crystal, space group, system, measured, theory, remark, result
orthorhombic ZnAuPdMg, Pmmm, -, -, r2SCAN, -, volume 15.5 Å³/atom
CsBiCdBr6, P312, -, -, r²SCAN + SOC, -, spin splitting of the valence band 93 meV; spin-splitting energy ΔE (CB) 270 meV
hexagonal perovskite barium nickelate, -, "biaxial ε∥ = +1%, (0001) plane", -, r²SCAN50, -, computed band-gap energy 6.18 eV
orthorhombic GeAsSe, Pnna, F(Se), -, r²SCAN+rVV10 with HSE06 band edges, -, zero-phonon line for hole capture in charge state 0 1.16 eV; Franck–Condon relaxation energy on hole trapping by the 0 charge state 0.62 eV; average phonon energy for hole capture in charge state 0 13 meV; lower limit on the Huang–Rhys factor for hole capture by a center of charge 0 49.4; classical barrier for nonradiative hole capture in charge state 0 0.12 eV; luminescence band maximum for radiative capture of a hole by the defect with charge 0 0.54 eV
triclinic In4AuIrCaSr, P1, "biaxial ε∥ = +2%, (001) plane", -, HSE06, -, computed band-gap energy 0.00 eV
cubic tin diselenide, Fd-3m, -, -, r²SCAN+rVV10 and r²SCAN, -, mean LO phonon frequency ωLO 24 meV
Cs3OsS4, I4/mmm, -, -, LDA, -, magnetization M 0.00 μB per atom
tetragonal K5Cs2O2Br3, I4/mmm, -, -, r²SCAN+rVV10 shifted to the HSE06 gap, -, computed absorption onset relative to the band gap 0.09 eV; photon energy hν at the 10 per micron onset of direct absorption 5.34 eV; direct absorption coefficient at 589 nm 0.00 per μm; photovoltaic efficiency limit of a 0.5 μm film from direct optical transitions 10.8 %
rhombohedral Mn4GeS8, R-3m, "neutral Ge(i), 26-atom cell, chemical potentials of the pure elements", -, MACE-MPA-0 (machine-learned potential), doubtful: it relaxed to a cell whose proportions differ from the given one's by over 8%, formation enthalpy 0.52 eV
monoclinic ScBi2Na3Te6, C2/m, -, -, r²SCAN+rVV10, -, mean Bader effective charge QB of Na 0.85 e; mean Bader effective charge QB of Bi 0.89 e; mean Bader effective charge QB of Sc 1.73 e; mean Bader effective charge QB of Te -1.01 e
AlB2-type Ni2Th, -, -, -, r2SCAN, -, enthalpy of formation -0.37 eV/atom
Zr4Bi2Sb, I-42d, -, -, r2SCAN, -, reflectance (λ = 450 nm) 41 %; reflectance (λ = 550 nm) 44 %; reflectance (λ = 633 nm) 45 %; reflectance (λ = 650 nm) 46 %
gamma-TeO2, P212121, -, "TeO2 (tetragonal, P41212): bulk modulus 43.22 GPa (298 K, isothermal, Hill average from single-crystal constants, ultrasonic pulse)", r2SCAN, -, incompressibility 28 GPa
Ag2In2Te3S, C2, (20-1) surface, -, r²SCAN+rVV10, -, E_surf 0.44 J m⁻²
triclinic Ba2C4O4N4, P-1, at T = 300 K, -, r2SCAN, -, phonon frequency below which 50% of the heat is carried for a grain size of 100 nm 42 cm-1
MgCd3S3Se, P3m1, "neutral S vacancy (site 1 of 3), 32-atom cell, from the pure elements", -, r²SCAN+D3(BJ), doubtful: it includes the strain energy of another functional's geometry, formation enthalpy 4.26 eV
monoclinic C12H12Cl4Cu2N6, C2/c, -, -, r²SCAN+rVV10, -, stiffness matrix element C46 0.5 GPa
Mn3Fe4Co9, Pm-3m, -, -, r2SCAN, -, site magnetic moment (max.) 3.35 μB; spontaneous magnetization 2.37 T; abs((N_↑ − N_↓)/(N_↑ + N_↓)) at EF 42 %; E(lowest non-FM order) − E(FM) 209 meV per magnetic atom
rhombohedral Ga2In2N3Sb, R3m, -, -, PBEsol, -, volume 17.1 Å³/atom
orthorhombic SnP2, Cmmm, -, -, r2SCAN, -, ε1 at 633 nm 3.1; imaginary part of the relative permittivity at 633 nm 18
tetragonal PaAs2, P4/nmm, -, -, r2SCAN, -, CIELAB lightness L* 80; a* coordinate in CIELAB color space -5; colour coordinate b* 4; CIELAB chroma C* 6
monoclinic GaCu2CaF8, C2/m, -, -, r2SCAN, has imaginary modes, most negative phonon frequency -26 cm-1
trigonal Ga2K2Sb2O7, P-3m1, -, -, HSE06, -, computed band-gap energy 4.42 eV
LaS (100) on MgO (100), -, -, -, r²SCAN+rVV10, this method failed a lab check: work of separation, interfacial work of separation 0.608 J m⁻²
orthorhombic ZnRu3Y3, Cmcm, -, -, r2SCAN, -, interband contribution to ε2 at 3 eV 15; interband contribution to ε2 at 5 eV 6.8
orthorhombic MnCa2O3, Immm, -, -, r²SCAN+U, without LO-TO splitting, highest Γ-point phonon frequency 446 cm-1
monoclinic niobium dioxide, C2/m, at T = 300 K, -, r2SCAN, -, lattice thermal conductivity κL of an individual 100 nm crystallite along the a axis 5.9 W/(m·K); b-axis lattice thermal conductivity of a single 100 nm grain 8.7 W/(m·K); c-axis κph within one 100 nm crystallite 5.3 W/(m·K)
tetragonal Au8Ag2Ge, P4/mmm, -, -, r2SCAN, -, CIELAB lightness L* 87; a* coordinate in CIELAB color space 5; colour coordinate b* 16; CIELAB chroma C* 17
monoclinic ZrHfSrBaO6, P21, at T = 300 K, -, r2SCAN, -, median mean free path (MFP) of heat-conducting phonons 1.9 nm; median velocity of the phonons responsible for heat conduction 2.2 km s⁻¹; median relaxation time τ of the heat carriers 1.2 ps
orthorhombic Al4Ag11Mg9, Cmmm, -, -, r2SCAN, -, Ag 4d contribution to N(EF) in states per eV per Ag atom 0.035; Al 3p contribution to N(EF) in states per eV per Al atom 0.39
monoclinic Pd4Fe2Se3S, Cm, -, -, PET-OMat-S (machine-learned potential), -, polycrystalline shear modulus in the Voigt-Reuss-Hill approximation 40.74 GPa; polycrystalline Young's modulus (Hill) 109.2 GPa; highest Γ-point phonon frequency of the simulation cell 385.0 cm-1; mixing enthalpy with respect to Ibam FePd2Se2 and Ibam FePd2S2 2.155 meV per atom; νH 0.340; isotropic aggregate VP 4.447 km s⁻¹
wurtzite indium antimonide, -, +0.75% axial strain in the [0001] direction, -, PBEsol, -, "elastic strain energy 0.452 meV per atom; uniaxial stress (+ tensile, − compressive) 0.558 GPa"